| compound | symmetry | functional | result |
|---|---|---|---|
| triclinic SrCaBiCmO6 | P-1 | DFT (r2SCAN) | hole mass (at 4° from [110]) 5.4 m_e; hole mass (at 6° from [1−10]) 8.9 m_e |
| orthorhombic AgAlP2S6 | Fdd2 | DFT (r2SCAN) | hole mass (along c) 1.6 m_e; hole mass (along b) 5.1 m_e; hole mass (along a) 10 m_e |
| orthorhombic Al2TeO6 | Pnnm | DFT (r2SCAN) | hole mass (along c) 1.1 m_e; hole mass (along a) 2.2 m_e; hole mass (along b) 3.7 m_e |
| rhombohedral Rb3Tl3MgCl8 | R-3m | r2SCAN+rVV10 | hole mass (in the ab plane) 2.8 m_e; hole mass (along c) 0.92 m_e |
| Cs2SrCl4 | Pbam | r2SCAN+rVV10 | hole mass (along c) 5.5 m_e; hole mass (along b) 6.3 m_e; hole mass (along a) 8.6 m_e |
| PtN2S2 | C2/m | r2SCAN+rVV10 | hole mass (along a) 1.4 m_e; hole mass (along b) 1.4 m_e; hole mass (normal to the ab plane) 26 m_e |
| NaSr2LaS4 | P2/m | r2SCAN+rVV10 | hole mass (at 4° from [101]) 0.99 m_e; hole mass (along b) 1.6 m_e; hole mass (at 4° from [10−1]) 2.7 m_e |
| MnF5 | Pbcm | r2SCAN+U+rVV10 | hole mass (along c) 2.4 m_e; hole mass (along a) 6.5 m_e; hole mass (along b) 8.8 m_e |
| CaCo2Mn4O12 | C2 | r2SCAN+U+rVV10 | hole mass (along a) 3.1 m_e; hole mass (along b) 3.1 m_e |
| tetragonal GdYSe2F2 | P4mm | DFT (r2SCAN) | hole mass (in the ab plane) 0.42 m_e; hole mass (along c) 7.5 m_e |
| monoclinic Rb2CeAg2S4 | C2/m | r2SCAN+rVV10 | hole mass (along b) 0.56 m_e; hole mass (along a) 7.8 m_e |
| orthorhombic ordered RaTe0.75Se0.25 | Cmmm | r2SCAN+rVV10 | hole mass (along c) 0.83 m_e; hole mass (along a) 0.92 m_e; hole mass (along b) 1.0 m_e |
| rhombohedral Co2FePaO6 | R3 | r2SCAN+U | hole mass (in the ab plane) 8.3 m_e; hole mass (along c) 7.7 m_e |
| orthorhombic Na2CuAlP2 | Ibam | DFT (r2SCAN) | hole mass (along c) 0.32 m_e; hole mass (along a) 0.46 m_e; hole mass (along b) 4.8 m_e |
| monoclinic Cs3Ce2US6 | C2/m | r2SCAN+rVV10 | hole mass (at 2° from a) 34 m_e; hole mass (along b) 34 m_e |
| triclinic ZnGaAlTeSe3 | P1 | r2SCAN+rVV10 | hole mass (at 6° from [11−1]) 0.23 m_e; hole mass (at 10° from [111]) 1.7 m_e; hole mass (at 9° from [1−10]) 3.5 m_e |
| RbMg2TlBi2 | P4mm | r2SCAN+rVV10 | hole mass (in the ab plane) 0.30 m_e; hole mass (along c) 0.90 m_e |
| RaAm(PO4)2 | C2/c | DFT (r2SCAN) | hole mass (at 4° from c) 5.9 m_e; hole mass (at 4° from the normal to the bc plane) 34 m_e |
| tetragonal NaLa5S8 | I-4 | DFT (r2SCAN) | hole mass (in the ab plane) 1.0 m_e; hole mass (along c) 5.3 m_e |
| monoclinic MgAl2GeO6 | C2/c | DFT (r2SCAN) | hole mass (along a) 1.6 m_e; hole mass (normal to the ab plane) 3.3 m_e; hole mass (along b) 23 m_e |
| orthorhombic calcium niobium oxynitride (CaNbO2N) | Pmc2_1 | DFT (r2SCAN) | hole mass (along c) 0.40 m_e; hole mass (along b) 7.4 m_e; hole mass (along a) 9.2 m_e |
| monoclinic InZrF5 | C2/c | DFT (r2SCAN) | hole mass (normal to the ab plane) 0.89 m_e; hole mass (along b) 2.7 m_e; hole mass (along a) 5.5 m_e |
| orthorhombic Rb2Zn(N3)4 | Pca2_1 | DFT (r2SCAN) | hole mass (along c) 13 m_e; hole mass (along a) 31 m_e |
| N3H13S2O8 | C2/c | r2SCAN+rVV10 | hole mass (at 8° from [10−1]) 17 m_e; hole mass (at 22° from the normal to the ab plane) 39 m_e; hole mass (along b) 42 m_e |